Simulation summary

Q: What does r2SCAN+SOC give for elemental phosphorus (C2/m)?
A: The valence-band spin splitting is 0.00 meV, the linear spin-splitting coefficient for holes is 0.00 eV Å, the energy separation of the spin-split conduction bands is 0.00 meV and the conduction-band spin-splitting coefficient α is 0.00 eV Å.